Computed values

non-crystalline Si56C10H34 (mass density 2.097 g cm⁻³) by r²SCAN+rVV10 (remark: a learned potential made the glass; the alloy has partly unmixed; this method failed its lab check; its conductivities tend to be low) -> 600 K thermal conductivity by the Allen-Feldman (AF) method 0.620 W/mK
amorphous As17Te83 by r²SCAN+rVV10 (remark: a learned potential made the glass; this method failed its lab check; its conductivities tend to be low) -> 600 K thermal conductivity by the Allen-Feldman (AF) method 0.132 W/mK
non-crystalline 62.5ZnO·23.9SnO2·7.4Ga2O3·6.2Al2O3 by r²SCAN+rVV10 (remark: a learned potential made the glass; this method failed its lab check; its conductivities tend to be low) -> 600 K thermal conductivity by the Allen-Feldman (AF) method 0.900 W/mK
non-crystalline Al0.89Ba0.11O0.678N0.511 by r²SCAN+rVV10 (remark: a learned potential made the glass; this method failed its lab check; its conductivities tend to be low) -> 100 K thermal conductivity by the Allen-Feldman (AF) method 0.432 W/mK, 150 K thermal conductivity by the Allen-Feldman (AF) method 0.693 W/mK, 200 K thermal conductivity by the Allen-Feldman (AF) method 0.892 W/mK, 250 K thermal conductivity by the Allen-Feldman (AF) method 1.04 W/mK, 400 K thermal conductivity by the Allen-Feldman (AF) method 1.28 W/mK, 500 K thermal conductivity by the Allen-Feldman (AF) method 1.36 W/mK
non-crystalline Sn5Sb17Se78 by r²SCAN+rVV10 (remark: a learned potential made the glass; this method failed its lab check; its conductivities tend to be low) -> 100 K thermal conductivity by the Allen-Feldman (AF) method 0.128 W/mK, 150 K thermal conductivity by the Allen-Feldman (AF) method 0.134 W/mK, 200 K thermal conductivity by the Allen-Feldman (AF) method 0.137 W/mK, 250 K thermal conductivity by the Allen-Feldman (AF) method 0.138 W/mK, 400 K thermal conductivity by the Allen-Feldman (AF) method 0.140 W/mK, 500 K thermal conductivity by the Allen-Feldman (AF) method 0.140 W/mK
non-crystalline Si (mass density 2.285 g cm⁻³) by r²SCAN+rVV10 (remark: a learned potential made the glass; this method failed its lab check; its conductivities tend to be low) -> 600 K thermal conductivity by the Allen-Feldman (AF) method 0.894 W/mK
non-crystalline 79.5ZrO2·20.5Al2O3 by r²SCAN+rVV10 (remark: a learned potential made the glass; this method failed its lab check; its conductivities tend to be low) -> 600 K thermal conductivity by the Allen-Feldman (AF) method 1.31 W/mK
non-crystalline 57SnO2·29SiO2·14WO3 by r²SCAN+rVV10 (remark: a learned potential made the glass; this method failed its lab check; its conductivities tend to be low) -> 100 K thermal conductivity by the Allen-Feldman (AF) method 0.330 W/mK, 150 K thermal conductivity by the Allen-Feldman (AF) method 0.425 W/mK, 200 K thermal conductivity by the Allen-Feldman (AF) method 0.487 W/mK, 250 K thermal conductivity by the Allen-Feldman (AF) method 0.530 W/mK, 400 K thermal conductivity by the Allen-Feldman (AF) method 0.604 W/mK, 500 K thermal conductivity by the Allen-Feldman (AF) method 0.628 W/mK
amorphous Ge18Sb17Se65 by r²SCAN+rVV10 (remark: a learned potential made the glass; this method failed its lab check; its conductivities tend to be low) -> 600 K thermal conductivity by the Allen-Feldman (AF) method 0.149 W/mK
amorphous Si23Te77 by r²SCAN+rVV10 (remark: a learned potential made the glass; this method failed its lab check; its conductivities tend to be low) -> 100 K thermal conductivity by the Allen-Feldman (AF) method 0.105 W/mK, 150 K thermal conductivity by the Allen-Feldman (AF) method 0.109 W/mK, 200 K thermal conductivity by the Allen-Feldman (AF) method 0.111 W/mK, 250 K thermal conductivity by the Allen-Feldman (AF) method 0.112 W/mK, 400 K thermal conductivity by the Allen-Feldman (AF) method 0.113 W/mK, 500 K thermal conductivity by the Allen-Feldman (AF) method 0.114 W/mK
non-crystalline 29.9Ta2O5·49.4TiO2·20.8GeO2 by r²SCAN+rVV10 (remark: a learned potential made the glass; this method failed its lab check; its conductivities tend to be low) -> 600 K thermal conductivity by the Allen-Feldman (AF) method 0.903 W/mK
non-crystalline Ge19Si22As29Se30 by r²SCAN+rVV10 (remark: a learned potential made the glass; this method failed its lab check; its conductivities tend to be low) -> 100 K thermal conductivity by the Allen-Feldman (AF) method 0.179 W/mK, 150 K thermal conductivity by the Allen-Feldman (AF) method 0.193 W/mK, 200 K thermal conductivity by the Allen-Feldman (AF) method 0.200 W/mK, 250 K thermal conductivity by the Allen-Feldman (AF) method 0.203 W/mK, 400 K thermal conductivity by the Allen-Feldman (AF) method 0.208 W/mK, 500 K thermal conductivity by the Allen-Feldman (AF) method 0.209 W/mK